First-principles data

Formula	Symmetry	System	Theory	Remark	Result
ZnCo₂	I4/mmm	-	r2SCAN	-	volume 12 Å³/atom
CoTi₄P₆O₂₄	R3̄	-	r2SCAN+U	-	highest phonon frequency 1290 cm-1; highest longitudinal phonon frequency at gamma 1285 cm-1; mean phonon frequency 503 cm-1; Debye temperature of the mean phonon frequency 965 K; widest phonon gap 244 cm-1; zero point energy 93.6 meV/atom
VFe₂KCl₈	P1̄	-	r2SCAN+U+rVV10 shifted to the HSE06 gap	-	refractive index at long wavelengths 1.84; electronic permittivity 3.37; refractive index at 589 nm 1.88; birefringence at long wavelengths 0.064; birefringence at 589 nm 0.102; onset of direct absorption at 1 per μm 1.93 eV
Ni₃Nb in contact with a-Al₂O₃	-	-	r2SCAN	a learned potential made the glass	work function of the parted electrode 4.269 eV; unrelaxed work of separation 1.891 J/m²
CuAg₂Br₂Cl	Cmc2₁	-	r2SCAN+rVV10	-	distance to the next valence band 0.25 eV
Sr3CaGe2	Ibam	-	r2SCAN	-	energy above hull 68 meV/atom; cohesive energy 3.16 eV/atom; density 3.63 g/cm³
AuRb₂Br	Cmcm	on the lattice of Rb2AuCl	r2SCAN	-	lowest optical phonon at the zone centre (negative if imaginary) 18.62 cm⁻¹
MnAg₈Se₆	Pmn2₁	-	r2SCAN	-	volume 22 Å³/atom
SrPdBr6	R-3	-	HSE06	-	theoretical smallest direct gap 1.934 eV
InGeS3	P-31m	(0001) surface, ending in 3 S over Ge, from the bulk band edges	r2SCAN+rVV10	-	surface ionization energy 6.3 eV
AlCdSbSe	R3m	free carriers (electrons)	r2SCAN with spin–orbit coupling	The undoped crystal's own electrons and holes change the coefficient by 10 μV/K or more up to 10¹⁸ per cm³ at 900 K, and the second set's often at heavier doping and lower temperature too. Those values hang on the gap, and on giving electrons and holes the same relaxation time. r2SCAN usually makes a gap too narrow. HSE06 gives these bands a gap of 1.06 eV	Seebeck coefficient at 900 K (doping 1e+18 per cm³) -376 μV/K; Seebeck coefficient at 900 K (doping 1e+19 per cm³) -203 μV/K; Seebeck coefficient at 900 K (doping 1e+20 per cm³) -74 μV/K
TlMnRuO6	P312	-	r2SCAN	-	mean spins with what they induce (Mn) 2.91 μB; mean spins with what they induce (Ru) 2.73 μB
NiAg₂KCl₈	P1̄	-	r2SCAN+U+rVV10	-	theoretical band gap 0.0 eV
RhBa₄SbO₈	Cmmm	Rh interstitial	r2SCAN with HSE06 band edges	further charges may be stable	zero phonon line (electron capture at charge +2) 1.11 eV; relaxation energy (electron capture at charge +2) 0.54 eV; mean phonon energy (electron capture at charge +2) 57 meV; lower bound on the Huang Rhys factor (electron capture at charge +2) 9.4; classical barrier to nonradiative capture (electron capture at charge +2) 0.15 eV; emission peak if radiative (electron capture at charge +2) 0.57 eV
NiSe	R3̄m	on the lattice of NiTe	rVV10	without LO-TO splitting	highest zone-center phonon frequency 253 cm-1
VTaCu₆S₈	P4̄m2	-	r2SCAN	signs depend on the cell's orientation	second-harmonic coefficient (d31) -5.09 pm/V
TaBi₃O₇	C222₁	(0 0 1) surface, Bi₂O₃ termination above O, from the bulk band edges	HSE06	-	surface electron affinity 1.8 eV
La₂O₂S	P6₃/mmc	-	r2SCAN	-	bulk modulus 104 GPa
chalcopyrite ZnSiAs2	I-42d	interstitial Si, in the growth that favours it most	r2SCAN with HSE06 band edges	-	formation energy with Fermi level at valence band top (charge +2) 2.56 eV; formation energy with Fermi level at valence band top (charge +1) 3.47 eV; formation energy with Fermi level at valence band top (charge 0) 3.98 eV; formation energy with Fermi level at valence band top (charge -1) 5.40 eV; formation energy with Fermi level at valence band top (charge -2) 7.02 eV
layered NbLiO₂	-	-	r2SCAN with spin–orbit coupling	-	undoped carriers of each sign (900 K) 3.4e+15 per cm³
Mg2Ni2Si3	C2/m	-	HSE06	-	theoretical band gap 0.0 eV
RuHf₆Sb₂	P6̄2m	-	r2SCAN	-	net magnetic moment 0.0 μB/atom
PdCaAsO₆	P312	-	HSE06	-	theoretical band gap 0.0 eV
Cd₂Sr₃P₄	C2/m	substitutional C impurity at the P site (8-fold site), 1 in 16	HSE06	-	theoretical widest gap near the Fermi level 0.289 eV; theoretical gap between filled and empty levels 0.289 eV; net spin moment of the cell 1 μB; largest spin moment on one atom 0.276 μB
Ni₁₂Fe₃Li	Im3̄m	(1 1 0) surface	r2SCAN	-	surface energy 2.4 J/m2
MgLu₂Ge₂	P4/mbm	-	r2SCAN	-	shear modulus 66.1 GPa; Young's modulus 157 GPa; Poisson ratio 0.19; density 8.27 g/cm³; hydrostatic bulk modulus 83.5 GPa; universal anisotropy index 0.27
Re₂TaTi	Fm3̄m	(2 1 0) surface	r2SCAN	-	surface energy 3.6 J/m2
In₂CuPS₂	I4̄m2	In-on-Cu antisite, in the growth that favours it most	r2SCAN with HSE06 band edges	further charges may be stable	formation energy with Fermi level in mid gap 0.16 eV
film of tetragonal In(001) on tetragonal FePt(101)	-	-	r2SCAN+rVV10	-	work of separation 2.31 J/m²; shortest distance across 2.66 Å; contact potential -0.80 eV
Heusler FeCo₂Si	-	(1 1 0) surface	r2SCAN	-	work function 4.9 eV
PdNi₂Rb₂S₄	Fmmm	-	r2SCAN	-	field gradient Vzz (Rb) -3.50 ×10²¹ V/m²; field gradient's asymmetry (Rb) 0.22; quadrupole coupling size (Rb) 11.3 MHz; highest NQR line (Rb) 5.70 MHz; field gradient Vzz (Ni) -12.1 ×10²¹ V/m²; field gradient's asymmetry (Ni) 0.45
UErCa₂O₆	R3	-	r2SCAN+U	-	distance to the next valence band of its spin 1.37 eV; distance to the valence top of the other spin 1.27 eV